Computed values

At the r2SCAN level, Ca4AgAuN2 (#38) (periodic 1/1 multilayer) shows an average distance from Au to its 2 nearest neighbors of 2.829 angstrom.